Calculated properties

Crystal & Space group & System & Method & Remark & Result \\
\hline
tetragonal HgZnSn2As4 & I-4, no. 82 & temperature: 300 & Boltzmann equation in the hybrid HSE06 & without scattering by electrons & average lattice thermal conductivity at 300 K from the Boltzmann transport equation (HSE06) 4.78 W/mK; lowest directional lattice thermal conductivity at 300 K from the Boltzmann transport equation with HSE06 4.67 W/mK; lattice thermal conductivity anisotropy ratio κ_max/κ_min at 300 K (BTE, HSE06) 1.03 \\
cubic AcHO & F-43m, no. 216 & temperature: 300 & Boltzmann equation in the hybrid HSE06 & - & average lattice thermal conductivity at 300 K from the Boltzmann transport equation (HSE06) 20.47 W/mK; lowest directional lattice thermal conductivity at 300 K from the Boltzmann transport equation with HSE06 20.47 W/mK; lattice thermal conductivity anisotropy ratio κ_max/κ_min at 300 K (BTE, HSE06) 1.00; average phonon linewidth-to-frequency ratio at 300 K from the Boltzmann transport equation with HSE06 2.29 %; off-diagonal fraction κ_OD/κ_L at 300 K from phonon Boltzmann transport at the HSE06 level 0.52 % \\
Sc2SeS2 & Fddd & temperature: 300 & Boltzmann equation in the hybrid HSE06 & - & average lattice thermal conductivity at 300 K from the Boltzmann transport equation (HSE06) 5.07 W/mK; HSE06 lattice thermal conductivity along the least conductive direction at 300 K 4.86 W/mK; κ_L,max/κ_L,min (HSE06, 300 K) 1.1; mean fractional phonon linewidth ⟨Γ/ω⟩ at T = 300 K from HSE06 1.2 %; off-diagonal fraction κ_OD/κ_L at 300 K from phonon Boltzmann transport at the HSE06 level 6.39 % \\
tetragonal TiGe2O6 & P4_2/mnm, no. 136 & temperature: 300 & Boltzmann equation in the hybrid HSE06 & - & average lattice thermal conductivity at 300 K from the Boltzmann transport equation (HSE06) 17.98 W/mK; HSE06 lattice thermal conductivity along the least conductive direction at 300 K 16.2 W/mK; lattice thermal conductivity anisotropy ratio κ_max/κ_min at 300 K (BTE, HSE06) 1.33; average phonon linewidth-to-frequency ratio at 300 K from the Boltzmann transport equation with HSE06 1.67 %; off-diagonal fraction κ_OD/κ_L at 300 K from phonon Boltzmann transport at the HSE06 level 4.20 % \\
wurtzite-derived Mg2SbN3 & Cmc2_1, no. 36 & temperature: 300 & Boltzmann equation in the hybrid HSE06 & - & average lattice thermal conductivity at 300 K from the Boltzmann transport equation (HSE06) 41.70 W/mK; lowest directional lattice thermal conductivity at 300 K from the Boltzmann transport equation with HSE06 38.06 W/mK; lattice thermal conductivity anisotropy ratio κ_max/κ_min at 300 K (BTE, HSE06) 1.27; average phonon linewidth-to-frequency ratio at 300 K from the Boltzmann transport equation with HSE06 0.49 %; off-diagonal fraction κ_OD/κ_L at 300 K from phonon Boltzmann transport at the HSE06 level 0.38 % \\